Simulation summary

ErCoSi (Pnma, no. 62); r2SCAN meta-GGA; volume of the conventional unit cell: 194.4 Å³; number of formula units Z: 4
AgAu4PdSn2 (Pm, no. 6); r2SCAN meta-GGA; volume of the conventional unit cell (8 atoms): 149.8 Å³
Hf2Ti3Ir (R-3m, no. 166); HISS; volume of the conventional unit cell (hexagonal axes, Z = 3): 324.7 Å³
Hf2InN (P63/mmc, no. 194); MS-B86bl; volume of the conventional unit cell (8 atoms): 133.0 Å³